formula & symmetry & case & theory & mean in-plane tensile surface stress [N/m] \\
\hline
CaCr2Al20 & Fd-3m & (110) surface, ending in half a plane of CrAl over 2 Al & DFT (r2SCAN) & 2.1 \\
perovskite LaPdO3 & - & (100) slab, top layer 2 O, then La & DFT (r2SCAN) & 1.6 \\
AgHg2GaS4 & I-42m, no. 121 & (101) slab, top layer a half-occupied layer of Ag, then S & DFT (r2SCAN) & -0.3 \\
YGa & Cmcm, no. 63 & (001) slab, top layer YGa, then YGa & DFT (r2SCAN) & 1.0 \\
NdAuSn & P63/mmc, no. 194 & (21-30) slab, top layer Au (out of AuSn), then Sn (out of AuSn) and 2 Nd & DFT (r2SCAN) & 0.3 \\
MgPd5As & P4/mmm, no. 123 & (112) slab, top layer 2 Pd, then MgPdAs & DFT (r2SCAN) & 1.5 \\
NiAs-type AlAs & - & (10-11) slab, top layer a half-occupied layer of Al, then As & DFT (r2SCAN) & -0.8 \\
Ba3Au2In4 & C2/m, no. 12 & (100) slab, top layer a half-occupied layer of In, then Ba & DFT (r2SCAN) & 0.0 \\